We ran GGA-PBE on AuCd-type IrMo and found that its unit-cell volume is 59.91 Å³ and its number of formula units Z is 2. We ran r²SCAN on orthorhombic Y$_2$CaO$_4$ in #62 and found that its unit-cell volume is 386.4 Å³ and its number of formula units Z is 4. When half-Heusler BiCoZr is calculated with GGA-PBEsol, the unit-cell volume is 231.1 Å³ and the number of formula units Z is 4. We ran r²SCAN on monoclinic Ta$_2$BaSi$_4$O$_{14}$ in #7 and found that its unit-cell volume is 614.5 Å³ and its number of formula units Z is 2. We ran r²SCAN on Y5Ir2In4 in Pbam and found that its unit-cell volume is 531.3 Å³ and its number of formula units Z is 2. We ran r²SCAN on monoclinic MnCuS$_2$ in #12 and found that its unit-cell volume (Z = 2) is 124.7 Å³. When tetragonal Zn$_2$Au$_2$Co$_2$ZrHf in #115 is calculated with SevenNet-l3i5 (machine-learned potential), the unit-cell volume (8 atoms) is 126.3 Å³. We ran HSE on monoclinic Pb$_2$SrK$_2$Se$_4$ in #12 and found that its unit-cell volume (18 atoms) is 617.0 Å³ and its volume per atom is 34.28 Å³. We ran GFN1-xTB (tight binding) on monoclinic GaInN$_2$ in #8 and found that its unit-cell volume is 238.8 Å³, its number of formula units Z is 4 and its volume per atom is 14.92 Å³. When Zr4VSb3 in Cmcm is calculated with GGA-PBE, the unit-cell volume is 701.1 Å³ and the number of formula units Z is 4. When InAl3N4 in Amm2 is calculated with GGA-PBEsol, the unit-cell volume is 186.4 Å³ and the number of formula units Z is 2. We ran r²SCAN on Cs3IrO4 in Pnma and found that its unit-cell volume (Z = 4) is 771.2 Å³. When monoclinic Ta$_2$KRbO$_6$ in #8 is calculated with r²SCAN, the unit-cell volume is 259.4 Å³, the number of formula units Z is 2 and the volume per atom is 12.97 Å³. When tetragonal AlGaZnSiAs$_4$ in #82 is calculated with HSEsol, the unit-cell volume is 348.0 Å³, the number of formula units Z is 2 and the volume per atom is 21.75 Å³. When monoclinic Al$_2$Ag$_2$Se$_3$S in #5 is calculated with HSE06+D3, the unit-cell volume (16 atoms) is 364.6 Å³. When monoclinic SnCdSTe in #6 is calculated with GGA-PBEsol, the unit-cell volume is 206.0 Å³ and the number of atoms in the cell is 8. We ran PET-OMat-S+D3(BJ) (machine-learned potential) on rhombohedral Al$_2$In$_2$P$_3$As in #160 and found that its unit-cell volume (hexagonal axes) is 561.4 Å³ and its number of formula units Z is 3. When Ti2VTa3Ge3 in Amm2 is calculated with MACE-MPA-0 (machine-learned potential), the unit-cell volume is 285.2 Å³, the number of formula units Z is 2 and the volume per atom is 15.85 Å³. When CsLi2TcBr8 in P-1 is calculated with r²SCAN+rVV10, the unit-cell volume (Z = 1) is 352.4 Å³ and the volume per atom is 29.37 Å³. We ran vdW-DF-cx on hexagonal niobium diselenide in #194 and found that its unit-cell volume is 125.6 Å³ and its number of formula units Z is 2. We ran r²SCAN on monoclinic TaW$_2$Nb in #10 and found that its unit-cell volume is 67.20 Å³ and its number of formula units Z is 1. We ran GGA-PBE on calcite-type magnesium carbonate and found that its unit-cell volume (hexagonal axes, Z = 6) is 289.7 Å³. When Ge5Si in P21/m is calculated with MACE-MPA-0 (machine-learned potential), the unit-cell volume is 273.3 Å³, the number of atoms in the cell is 12 and the volume per atom is 22.78 Å³. When tetragonal titanium beryllide is calculated with r²SCAN, the unit-cell volume is 222.3 Å³ and the number of atoms in the cell is 26. We ran optPBE-vdW on tetragonal NiPt$_2$Zr in #123 and found that its unit-cell volume (4 atoms) is 62.89 Å³. We ran r²SCAN on orthorhombic Pt$_3$Ta in #59 and found that its unit-cell volume (8 atoms) is 124.7 Å³ and its volume per atom is 15.59 Å³. We ran HSE on tetragonal CsLuC$_2$O$_6$ in #119 and found that its unit-cell volume is 342.8 Å³, its number of formula units Z is 2 and its volume per atom is 17.14 Å³. When cubic CuIrZrMg in #216 is calculated with WC, the unit-cell volume is 257.5 Å³ and the number of atoms in the cell is 16. When Cd2HgS2Se in I-4m2 is calculated with GGA-PBEsol, the unit-cell volume (12 atoms) is 313.9 Å³ and the volume per atom is 26.16 Å³. We ran r²SCAN on cubic CoUBa$_2$O$_6$ in #225 and found that its unit-cell volume (40 atoms) is 581.4 Å³. We ran GGA-PBE on L12 NiPt$_3$ in #221 (remark: not the ground state) and found that its unit-cell volume is 58.23 Å³ and its number of formula units Z is 1. When orthorhombic Ni$_5$Ge in #65 is calculated with SevenNet-l3i5 (machine-learned potential), the unit-cell volume is 134.1 Å³ and the number of formula units Z is 2.